crystal & symmetry & case & theory & result \\
\hline
Zr4Si2CN & P-3m1 & -2.25% biaxial strain in the (0001) plane & DFT (LDA) & average volume per atom 14.8 A^3/atom \\
calcium nitride & I4/m & - & DFT (r2SCAN) & average volume per atom 23.7 A^3/atom \\
VSe & Cmcm & - & DFT (LDA) & largest local magnetic moment (spin contribution) 2.106 μ_B \\
Ta2VRu5B2 & P4/mbm & - & DFT (r2SCAN) & 11 component of the elastic stiffness tensor in Voigt notation 506 GPa; 12 component of the elastic stiffness tensor in Voigt notation 222 GPa; 13 component of the elastic stiffness tensor in Voigt notation 181 GPa; 33 component of the elastic stiffness tensor in Voigt notation 570 GPa; 44 component of the elastic stiffness tensor in Voigt notation 173 GPa; 66 component of the elastic stiffness tensor in Voigt notation 172 GPa \\
Rb2BaCu2H6 & C2/m & - & DFT (r2SCAN) & energy above the convex hull 92 meV atom⁻¹; cohesive energy of the solid 2.53 eV atom⁻¹; mass density 3.54 g/cm3 \\
Lu11Y5O24 & P1 & - & r²SCAN shifted to the HSE06 gap & optical absorption edge at 1 μm⁻¹ (direct transitions only) 5.47 eV; calculated onset energy in excess of the band gap E_g 0.05 eV; optical absorption edge at 10 μm⁻¹ (direct transitions only) 6.51 eV; linear absorption coefficient (direct transitions, 589 nm) 0.00 per μm; ideal PCE at 0.5 μm absorber thickness (direct transitions only) 0.0 % \\
Cmc21 Si2N2O(110) on R-3m Ba2PCl(0001), fit 2 & - & - & r²SCAN+rVV10 with HSE06 band edges & valence band offset of Si2N2O with respect to Ba2PCl -2.73 eV; conduction band offset of Si2N2O with respect to Ba2PCl 2.10 eV \\
S-phase MgCuAl2 & - & - & DFT (r2SCAN) & rms displacement u_rms of Mg along [100] at T = 298 K 0.107 Å; r.m.s. amplitude of vibration of magnesium parallel to the b axis at 298 K 0.085 Å; √⟨u_c²⟩ of Mg at 298 K 0.130 Å; rms displacement u_rms of Cu along [100] at T = 298 K 0.076 Å; r.m.s. amplitude of vibration of copper parallel to the b axis at 298 K 0.086 Å; √⟨u_c²⟩ of Cu at 298 K 0.082 Å \\
Ta3Ru4Zn & P4/mmm & - & DFT (r2SCAN) & ε″ (interband, 3 eV) 27; ε″ (interband, 5 eV) 16 \\
Na2HgO2 & I4/mmm & 300 K & DFT (r2SCAN) & median phonon mean free path for heat conduction 25 nm; median group velocity of heat-carrying phonons 2.1 km/s; median τ_ph (heat carriers) 12 ps \\
MnFe3B4 & Pmm2 & - & DFT-PBEsol & EPC constant λ for minority-spin electrons 0.83; λ_tr (minority spin) 0.96 \\
Ba3ZnGa3 & C2/m & - & DFT (r2SCAN) & magnetic moment per atom 0.00 μB/atom \\
Na3FeO3 & P21/c & at 300 K & r²SCAN+U & cubic force at classical thermal amplitudes (% of harmonic) 22; percent of heat-carrying phonon scattering due to four-phonon processes 11; 100 × κ_C/(κ_P + κ_C) 22 \\
C26H18I2N2Pd & P-1 & - & r²SCAN+rVV10 & 2p orbital population per N atom (occupied states) 3.6; centre of gravity of the occupied N 2p states with respect to the top of the valence band -5.45 eV; 1s orbital population per H atom (occupied states) 0.7; centre of gravity of the occupied H 1s states with respect to the top of the valence band -6.06 eV; 4d orbital population per Pd atom (occupied states) 9.0; centre of gravity of the occupied Pd 4d states with respect to the top of the valence band -1.74 eV \\
C15H18ClNO & P-1 & - & hybrid DFT (HSE06) & calculated electronic band gap 4.87 eV \\
BaP & C2/m & - & r²SCAN + spin-orbit coupling & r2SCAN gap with SOC 0.11 eV \\